| Compound | Space group | Functional | Result |
|---|---|---|---|
| trigonal PbGe2O6 | P-31m, No. 162 | r²SCAN | unit cell volume 97.11 Å³; number of atoms in the cell 9 |
| HfMnGa | I4mm | r²SCAN | unit-cell volume 91.76 Å³; number of formula units Z 2 |
| tetragonal HfZrBa2O6 | P4/mmm, No. 123 | rSCAN | unit cell volume 146.8 Å³; number of atoms in the cell 10; volume per atom 14.68 Å³ |
| tetragonal Pb2OF2 | P4_2/nmc, No. 137 | r²SCAN | unit cell volume (Z = 4) 384.9 Å³ |
| orthorhombic NiPdSi2 | Pmn2_1, No. 31 | MACE-MPA-0 (machine-learned potential) | cell volume (Z = 2) 107.9 Å³ |
| Li16Ta2N8O | R-3 | SevenNet-l3i5 (machine-learned potential) | unit cell volume (hexagonal axes, Z = 3) 796.3 Å³ |
| triclinic C11H8Fe2O7Te2 | P-1, No. 2 | r2SCAN+rVV10 | volume of the conventional unit cell 759.0 Å³; number of formula units Z 2 |
| rhombohedral TiLiCl3 | R32, No. 155 | r2SCAN+U+rVV10 | conventional cell volume (hexagonal axes) 612.0 Å³; number of atoms in the cell 30 |
| tetragonal MgY2H2 | I4/mmm, No. 139 | r²SCAN | unit-cell volume (10 atoms) 181.6 Å³; volume per atom 18.16 Å³ |
| cubic Si7Ge | P-43m, No. 215 | AM05 | unit cell volume 165.6 Å³; number of atoms in the cell 8 |
| rock-salt AgCl | Fm-3m | PBEsol | cell volume 161.4 Å³; number of atoms in the cell 8; volume per atom 20.18 Å³ |
| cubic diniobium carbide (Nb2C) | Fd-3m, No. 227 | PBEsol | unit-cell volume 664.0 Å³; number of atoms in the cell 48; volume per atom 13.83 Å³ |